Simulation summary

r²SCAN+rVV10 run on CrTe2 (P3m1) finished: average volume per atom = 25.9 Å3/atom
r²SCAN+D3(BJ) run on Ba2SH2 (P-3m1), at a pressure of 6 GPa finished: average volume per atom = 22.5 Å3/atom
PET-MAD-S 1.6 (machine-learned potential) run on IrVHf2O8 (Cmm2) finished: average volume per atom = 11.3 Å3/atom
vdW-DF3-opt1 run on BiYSe2F2 (Pm) finished: average volume per atom = 20.0 Å3/atom
r2SCAN run on Au4AgCu (Cmmm) finished: average volume per atom = 16.7 Å3/atom
r²SCAN+rVV10 run on C9H10CuN6O (P-1) finished: average volume per atom = 9.5 Å3/atom
r²SCANh run on Heusler GaNbNi2 (Fm-3m) finished: average volume per atom = 12.9 Å3/atom
r2SCAN run on Bi2SnBa (Cmcm), under biaxial strain of +3% in the (100) plane finished: average volume per atom = 35.9 Å3/atom
r2SCAN run on AlNi3La3 (Cmcm) finished: average volume per atom = 21.5 Å3/atom
r²SCAN+rVV10 run on Sc3Si5 (P-62m) finished: average volume per atom = 16.6 Å3/atom
r2SCAN run on Sc3PtAl3Ge2 (P-62m) finished: average volume per atom = 17.5 Å3/atom
HSE06 run on HfZrPt4Ni2 (I4/mmm) finished: average volume per atom = 15.0 Å3/atom